Crystal, Space group, Case, Theory, Result
monoclinic Zn4SnTe2Se3, Cm, -, DFT-r2SCAN, lowest optical phonon at the zone centre (negative if imaginary) 39.55 cm⁻¹; mean electronic relative permittivity 8.070; long-wavelength refractive index (mean over directions) 2.841
rhombohedral Sc2SbSe, R-3m, -, DFT-PBEsol, lowest optical phonon at the zone centre (negative if imaginary) 143.4 cm⁻¹
orthorhombic intermetallic Ta3NbRh4In2, Amm2, -0.8% (010) biaxial strain, DFT-PBEsol, lowest optical phonon at the zone centre (negative if imaginary) 69.91 cm⁻¹
monoclinic lead cadmium tin selenide (PbCdSn2Se4), P2/m, +1.6% (001) biaxial strain, DFT (LDA), lowest optical phonon at the zone centre (negative if imaginary) 36.27 cm⁻¹
orthorhombic calcium bismuth oxide (Ca4Bi6O13), Amm2, -, DFT-PBEsol, lowest optical phonon at the zone centre (negative if imaginary) 48.28 cm⁻¹; mean electronic relative permittivity 5.620; long-wavelength refractive index (mean over directions) 2.371
tetragonal intermetallic WPtRh, P4/nmm, -, DFT-r2SCAN, lowest optical phonon at the zone centre (negative if imaginary) 44.57 cm⁻¹
monoclinic tungsten aluminum oxide (WAlO4), C2/m, -1% (010) biaxial strain, DFT-PBEsol, lowest optical phonon at the zone centre (negative if imaginary) 144.1 cm⁻¹
rhombohedral calcium zinc bromide (CaZnBr2), R-3m, -, DFT-PBEsol, lowest optical phonon at the zone centre (negative if imaginary) 19.48 cm⁻¹; mean electronic relative permittivity 3.923; long-wavelength refractive index (mean over directions) 1.981; birefringence (extraordinary less ordinary index) -0.085